DFT results

With MACE-MPA-0 (machine-learned potential), we obtain for V10Mn intermetallic [C2/m] a unit cell volume of 286.1 Å³ and a number of formula units Z of 2.
With r²SCAN+rVV10, we obtain for BaAgRhCl6 [P312] a unit cell volume of 245.2 Å³ and a number of formula units Z of 1.
Calculations on KLaHfZrO6 [F-43m] with PBEsol yield a unit cell volume of 552.8 Å³ and a number of formula units Z of 4.
With PBE, we obtain for tin(IV) oxide [I-42d] a unit cell volume of 277.0 Å³ and a number of atoms in the cell of 12.
With PBE, we obtain for ZnSnPAs [R3m] a unit cell volume (hexagonal axes, 12 atoms) of 296.7 Å³.
Calculations on gallium aluminum nitride (GaAl3N4) [Cc] with r2SCAN yield a unit cell volume of 341.0 Å³, a number of formula units Z of 4 and a volume per atom of 10.66 Å³.
With MACE-MPA-0+D3(BJ) (machine-learned potential), we obtain for ordered Mg0.5Zn0.5Te [P-4m2] a unit cell volume (4 atoms) of 123.6 Å³ and a volume per atom of 30.89 Å³.
With r2SCAN, we obtain for CrNiPt2 [P4/mmm] a unit cell volume of 54.64 Å³, a number of atoms in the cell of 4 and a volume per atom of 13.66 Å³.
Calculations on L12 ZrRh3 with revTPSS yield a unit cell volume (Z = 1) of 59.84 Å³.
Calculations on iridium(IV) oxide [Pa-3] with PET-OMat-S (machine-learned potential) yield a unit cell volume (Z = 4) of 119.9 Å³ and a volume per atom of 9.990 Å³.
With r2SCAN, we obtain for Y4GaGe3 [Pmm2] a unit cell volume of 183.8 Å³ and a number of atoms in the cell of 8.
With r²SCAN+rVV10, we obtain for strontium lead oxide (Sr3PbO4) [Amm2] a unit cell volume of 274.8 Å³, a number of formula units Z of 2 and a volume per atom of 17.17 Å³.
With r²SCAN+rVV10, we obtain for Sr3PN [Pm-3m] a unit cell volume (5 atoms) of 127.2 Å³ and a volume per atom of 25.45 Å³.
With r2SCAN, we obtain for Ca4Tc5O20 [I41/a] a unit cell volume (116 atoms) of 1571 Å³.
Calculations on lanthanum arsenide (La3As4) [P-1] with r²SCAN+rVV10 yield a unit cell volume of 395.5 Å³ and a number of formula units Z of 2.
With PBEsol, we obtain for CuGaSiSe4 [C2] a unit cell volume (Z = 2) of 315.2 Å³ and a volume per atom of 22.52 Å³.